Calculated properties

## MoCo₂Ru (space group P4/mmm)
r²SCAN results
electrons per atom (filled shells, Mo 4d): 5.3
band centre from the Fermi level (filled shells, Mo 4d): -3.51 eV
electrons per atom (filled shells, Co 3d): 7.7
band centre from the Fermi level (filled shells, Co 3d): -2.65 eV
electrons per atom (filled shells, Ru 4d): 7.3
band centre from the Fermi level (filled shells, Ru 4d): -3.39 eV